According to G0W0 from HSE06, Cd4TeSeS2 [I-4, tetragonal] has a minimum direct G0W0 band gap (HSE06 starting point) of 2.10 eV and an Eg^dir − Eg (HSE06+G0W0) of 0.00 eV. At the G0W0 from HSE06 level, ordered Mg0.2Cd0.8O [I4/mmm, tetragonal] (start: HSE06) shows a minimum direct G0W0 band gap (HSE06 starting point) of 2.98 eV and an Eg^dir − Eg (HSE06+G0W0) of 1.27 eV.